Simulation summary

r²SCAN+rVV10 predicts that Rb2TbErSe4 in P2/m has a cell volume V (Z = 1) of 238.9 Å³.
DFT-r2SCAN gives CsRb$_2$K$_2$H$_5$ in C2/m, No. 12 a cell volume of 526.6 Å³, a number of formula units Z of 2 and a volume per atom of 26.33 Å³.
BLYP gives LaYCu2O4 in P-3m1 a volume of the unit cell (Z = 1) of 141.9 Å³.
DFT (LDA) predicts that Ga$_3$P$_2$As in P6$_3$mc, No. 186 has a cell volume (Z = 2) of 245.1 Å³.
DFT-r2SCAN predicts that Ga$_3$SiCN$_3$ in P3m1, No. 156 has a volume of the conventional unit cell of 88.48 Å³, a number of formula units Z of 1 and a volume per atom of 11.06 Å³.
DFT-HSE06 predicts that Rb$_3$SiTe$_3$ in C2/m, No. 12 has a volume of the unit cell (28 atoms) of 1176 Å³.
DFT-r2SCAN predicts that MoGeSi in P4/nmm, No. 129 has a unit cell volume (6 atoms) of 89.94 Å³.
MACE-MPA-0+D3(BJ) (machine-learned potential) gives Pb2ZrTiO6 in R3m a volume of the conventional unit cell (hexagonal axes) of 411.5 Å³ and a number of atoms in the cell of 30.
GFN1-xTB (tight binding) gives In8P5As3 in Pm a unit cell volume of 433.4 Å³ and a number of atoms in the cell of 16.
r²SCAN+rVV10 gives Rb2YAcS4 in P2/m a unit cell volume (8 atoms) of 238.2 Å³.
DFT-r2SCAN gives MgFePd$_2$ in P4/mmm, No. 123 a cell volume of 59.64 Å³, a number of atoms in the cell of 4 and a volume per atom of 14.91 Å³.
DFT-PBEsol predicts that Ta$_2$MoOs in Fm$\bar{3}$m, No. 225 has a cell volume V (Z = 4) of 255.5 Å³.